Computed values

La3Y4S8 [C2/m]; r2SCAN; spectral width of the hyperbolic regime 0.00 eV; average interband dielectric loss factor ε″ over the 800–2500 nm band 5.2
V2PtGa [P4/mmm]; r2SCAN; spectral width of the hyperbolic regime 0.00 eV; average interband dielectric loss factor ε″ over the 800–2500 nm band 27
Ag4In3Sn2 [C2/m]; r2SCAN; spectral width of the hyperbolic regime 0.00 eV; average interband dielectric loss factor ε″ over the 800–2500 nm band 57
La2Pd4PtSn3 [P-4m2]; r2SCAN; spectral width of the hyperbolic regime 0.00 eV; average interband dielectric loss factor ε″ over the 800–2500 nm band 32
MgZr2Cu2 [P4/mbm]; r2SCAN; spectral width of the hyperbolic regime 0.00 eV; average interband dielectric loss factor ε″ over the 800–2500 nm band 40
Mg2Rh5AgB2 [P4/mbm]; r2SCAN; spectral width of the hyperbolic regime 0.00 eV; average interband dielectric loss factor ε″ over the 800–2500 nm band 30
MgAu2In [Pmmn]; r2SCAN; spectral width of the hyperbolic regime 0.00 eV; average interband dielectric loss factor ε″ over the 800–2500 nm band 41
Y6Te5Se [C2/m]; r²SCAN+rVV10; spectral width of the hyperbolic regime 0.00 eV; average interband dielectric loss factor ε″ over the 800–2500 nm band 39
Ca3PtCu [Pmmn]; r2SCAN; spectral width of the hyperbolic regime 0.00 eV; average interband dielectric loss factor ε″ over the 800–2500 nm band 24
SnIrS3 [P21/m]; r²SCAN+rVV10; spectral width of the hyperbolic regime 0.06 eV; average interband dielectric loss factor ε″ over the 800–2500 nm band 7.9
Sc4Rh2Pt3 [C2/m]; r2SCAN; spectral width of the hyperbolic regime 0.00 eV; average interband dielectric loss factor ε″ over the 800–2500 nm band 42
CeEuCo4Si4 [P4/mmm]; r2SCAN; spectral width of the hyperbolic regime 0.00 eV; average interband dielectric loss factor ε″ over the 800–2500 nm band 34